r2SCAN meta-GGA run on Li2CrHO2 [Imm2] finished: volume = 8.2 Å^3/atom
r2SCAN meta-GGA run on KPbBiF8 [I-4] finished: formation energy = -2.41 eV/atom
r2SCAN meta-GGA run on AcThPS3 [P2_1/m] finished: elastic shear modulus = 47 GPa, Young's modulus E = 119 GPa
AM05 run on Ni3Si (trinickel silicide) [Pm-3m], pressure: 1.5 GPa (remark: doubtful) finished: near-Fermi-level density of states (DOS, window half-width ≈ 0.2 eV) = 0.446 states/eV per atom
Boltzmann equation in r2SCAN run on LiZnSb (lithium zinc antimonide) [F-43m], temperature: 300, grain: 50 finished: average lattice thermal conductivity at 300 K from the Boltzmann transport equation with r2SCAN = 5.60 W/mK, r2SCAN lattice thermal conductivity at 300 K for a grain size of 50 nm = 3.5 W/mK
r2SCAN+rVV10 run on KTl2PdBr5 [P4/mmm] finished: theoretical bandgap energy = 0.62 eV
r2SCAN meta-GGA run on B2 cobalt aluminide, +1.5% biaxial strain parallel to (111) finished: near-Fermi-level density of states (DOS, window half-width ≈ 0.2 eV) = 0.375 states/eV per atom, average Fermi velocity = 3.126 10⁵ m/s, orientationally averaged unscreened plasma frequency = 3.699 eV, in-plane Drude plasma frequency = 3.705 eV, intraband plasma frequency ωp (E ∥ c) = 3.686 eV, directionally averaged resistivity–mean free path product = 20.16 10⁻¹⁶ Ω m²
r2SCAN+rVV10 run on Na2CaSiS4 [Pc] finished: volume = 21.9 Å^3/atom